First-principles data

Crystal & Symmetry & Method & Remark & Relative energy E$_{rel}$ (reference: P4/ncc structure) [meV/atom] \\
\hline
h-tungsten trioxide & P6/mmm & DFT-PBEsol & doubtful: it includes the strain energy of another functional's geometry & 13.48 \\